First-principles data

## Ra2ZrSe4 [No. 62]
r2SCAN+rVV10 results
unit-cell volume (28 atoms): 961.2 Å³
volume per atom: 34.33 Å³